Formula	Space group	Method	Result
TlPdGd	P-62m	DFT (r2SCAN)	sizes of spin moments (with spin-orbit coupling, Gd) 7.10 μB; net spin moment (with spin-orbit coupling) 7.35 μB per formula unit
InPtRh<sub>2</sub>	I-4m2	DFT (r2SCAN)	sizes of spin moments (with spin-orbit coupling, Pt) 0.16 μB; net spin moment (with spin-orbit coupling) 1.13 μB per formula unit
TiPu<sub>3</sub>Tl<sub>4</sub>S<sub>8</sub>	R-3m	r²SCAN+rVV10	sizes of spin moments (with spin-orbit coupling, Pu) 4.50 μB; sizes of spin moments (with spin-orbit coupling, Ti) 0.84 μB; net spin moment (with spin-orbit coupling) 15.52 μB per formula unit
PuLaNa<sub>2</sub>O<sub>6</sub>	P2<sub>1</sub>/c	DFT (r2SCAN)	sizes of spin moments (with spin-orbit coupling, Pu) 1.08 μB
V2MnIr2CuGa2	P-4m2	DFT (r2SCAN)	sizes of spin moments (with spin-orbit coupling, Mn) 3.36 μB
Ir<sub>5</sub>NiFe<sub>2</sub>	I4/mmm	DFT (r2SCAN)	sizes of spin moments (with spin-orbit coupling, Fe) 3.20 μB
AlIrNiTa	F-43m	DFT (r2SCAN)	sizes of spin moments (with spin-orbit coupling, Ni) 0.51 μB; net spin moment (with spin-orbit coupling) 0.88 μB per formula unit
ScHfZrRh	P4mm	DFT (r2SCAN)	sizes of spin moments (with spin-orbit coupling, Sc) 0.21 μB; sizes of spin moments (with spin-orbit coupling, Zr) 0.21 μB; net spin moment (with spin-orbit coupling) 0.71 μB per formula unit
NiTa8C4S8	R-3m	DFT (r2SCAN)	sizes of spin moments (with spin-orbit coupling, Ni) 1.21 μB; net spin moment (with spin-orbit coupling) 1.63 μB per formula unit
VAg<sub>2</sub>TlCl<sub>6</sub>	P1	r²SCAN+U+rVV10	sizes of spin moments (with spin-orbit coupling, V) 1.77 μB; net spin moment (with spin-orbit coupling) 2.00 μB per formula unit
Ga<sub>2</sub>CuAc<sub>3</sub>O<sub>9</sub>	P-3m1	DFT (r2SCAN)	sizes of spin moments (with spin-orbit coupling, Cu) 0.97 μB
HfMnSr<sub>2</sub>O<sub>6</sub>	Fm-3m	r²SCAN+U	sizes of spin moments (with spin-orbit coupling, Mn) 2.56 μB
Th<sub>3</sub>Cr<sub>2</sub>N<sub>6</sub>	I4/mmm	DFT (r2SCAN)	sizes of spin moments (with spin-orbit coupling, Cr) 1.74 μB
NaTlNbCl₆	P-31c, no. 163	r²SCAN+rVV10	sizes of spin moments (with spin-orbit coupling, Nb) 0.63 μB; net spin moment (with spin-orbit coupling) 1.00 μB per formula unit
IrCoCr<sub>2</sub>	I4/mmm	DFT (r2SCAN)	sizes of spin moments (with spin-orbit coupling, Cr) 2.62 μB; sizes of spin moments (with spin-orbit coupling, Co) 1.46 μB; sizes of spin moments (with spin-orbit coupling, Ir) 0.15 μB
PuPdRbTe<sub>3</sub>	P2<sub>1</sub>/m	r²SCAN+rVV10	sizes of spin moments (with spin-orbit coupling, Pu) 4.44 μB
MnPd6Au2	C2/m	DFT (r2SCAN)	sizes of spin moments (with spin-orbit coupling, Mn) 4.23 μB; sizes of spin moments (with spin-orbit coupling, Pd) 0.18 μB; net spin moment (with spin-orbit coupling) 5.43 μB per formula unit
FeP<sub>2</sub>TeO<sub>8</sub>	P-1	r²SCAN+U	sizes of spin moments (with spin-orbit coupling, Fe) 3.32 μB
Hf2CrCo3	R-3m	DFT (r2SCAN)	sizes of spin moments (with spin-orbit coupling, Hf) 0.30 μB; sizes of spin moments (with spin-orbit coupling, Cr) 2.18 μB; sizes of spin moments (with spin-orbit coupling, Co) 1.38 μB; net spin moment (with spin-orbit coupling) 5.12 μB per formula unit
PuFeTl<sub>2</sub>O<sub>8</sub>	P-1	DFT (r2SCAN)	sizes of spin moments (with spin-orbit coupling, Fe) 3.06 μB; sizes of spin moments (with spin-orbit coupling, Pu) 1.73 μB; net spin moment (with spin-orbit coupling) 5.89 μB per formula unit
CeIrGe	Pnma	DFT (r2SCAN)	sizes of spin moments (with spin-orbit coupling, Ce) 0.53 μB; net spin moment (with spin-orbit coupling) 0.76 μB per formula unit
Li3Mn2US6	C2/m	DFT (r2SCAN)	sizes of spin moments (with spin-orbit coupling, Mn) 4.31 μB; sizes of spin moments (with spin-orbit coupling, U) 1.09 μB
BiCeO<sub>2</sub>Cl<sub>2</sub>	P4mm	r²SCAN+U	sizes of spin moments (with spin-orbit coupling, Ce) 0.93 μB; net spin moment (with spin-orbit coupling) 0.99 μB per formula unit
Cu<sub>2</sub>PbBaF<sub>8</sub>	I422	DFT (r2SCAN)	sizes of spin moments (with spin-orbit coupling, Cu) 0.75 μB
NpScCsSe<sub>5</sub>	Cmcm	r²SCAN+rVV10	sizes of spin moments (with spin-orbit coupling, Np) 2.89 μB; net spin moment (with spin-orbit coupling) 2.89 μB per formula unit
HfCrLiSe<sub>4</sub>	P2/m	DFT (r2SCAN)	sizes of spin moments (with spin-orbit coupling, Cr) 2.93 μB
V6PdSn	Pm-3	DFT (r2SCAN)	sizes of spin moments (with spin-orbit coupling, V) 1.10 μB
Cs₂Ac₂PaS₆	C2/m, no. 12	r²SCAN+rVV10	sizes of spin moments (with spin-orbit coupling, Pa) 0.83 μB; net spin moment (with spin-orbit coupling) 0.93 μB per formula unit
MnBiKBr<sub>6</sub>	P-31c	r²SCAN+U+rVV10	sizes of spin moments (with spin-orbit coupling, Mn) 4.57 μB
VTeSe	C2/m	r²SCAN+rVV10	sizes of spin moments (with spin-orbit coupling, V) 1.44 μB
U₂FeAl₂₀	I-42m, no. 121	DFT (r2SCAN)	sizes of spin moments (with spin-orbit coupling, U) 1.86 μB
Al<sub>2</sub>Au<sub>8</sub>Ti	C2/m	DFT (r2SCAN)	sizes of spin moments (with spin-orbit coupling, Ti) 0.59 μB